- MnRu3Co2 (space group Amm2, no. 38): PBEsol+DMFT γ 23.640 mJ/(mol K²)
- Ni2Cu2Al3 (space group R3m, no. 160): PBEsol+DMFT γ 10.787 mJ/(mol K²)
- WNi2, (110) film, about 11 Å thick ({111} on the underlying cubic axes), with Co for the outermost Ni: PBEsol+DMFT γ 9.258 mJ/(mol K²)
- HfTiZr2O2 (space group Pm), Pm order with 62% unlike pairs: PBEsol+DMFT γ 4.632 mJ/(mol K²)
- ScTiRu (space group P-62m, no. 189): PBEsol+DMFT γ 9.279 mJ/(mol K²)
- CaTi2In4 (space group I4/mmm, no. 139): PBEsol+DMFT γ 21.392 mJ/(mol K²)
- NbZn3 (space group P-6m2, no. 187): PBEsol+DMFT γ 7.008 mJ/(mol K²)
- TiMnIrSn (space group F-43m, no. 216): PBEsol+DMFT γ 0.712 mJ/(mol K²)
- HfV2C2 (space group Immm), on the lattice of TiV2C2: PBEsol+DMFT γ 4.450 mJ/(mol K²)
- NbWS3Se (space group P2_1/m, no. 11), 2D slab, 2-layer stack: PBEsol+DMFT γ 5.988 mJ/(mol K²)
- NiAu4 (space group I4/m, no. 87): PBEsol+DMFT γ 10.145 mJ/(mol K²)
- CdCo2P2 (space group I4/mmm, no. 139): PBEsol+DMFT γ 12.580 mJ/(mol K²)
- TiTlSn (space group P21/m): PBEsol+DMFT γ 5.628 mJ/(mol K²)
- Ti4Co7Ni (space group P2/m, no. 10): PBEsol+DMFT γ 62.05 mJ/(mol K²)
- TiNb3SSe7 (space group Pm, no. 6): PBEsol+DMFT γ 34.99 mJ/(mol K²)
- V3Si (space group Pm-3m, no. 221): PBEsol+DMFT γ 20.276 mJ/(mol K²); vs expt.: V3Si (A15, Pm-3n): Sommerfeld coefficient = 58 mJ/(mol K²) (non-transforming cubic sample, normal state in 18-19 T field, low-temperature specific heat)